compound & space group & theory & unit cell volume [Å³] & number of formula units Z & volume per atom [Å³] \\
\hline
InGa$_{2}$Al$_{2}$N$_{5}$ & Cm & PET-MAD-S 1.6 (machine-learned potential) & 234.4 & 2 & 11.72 \\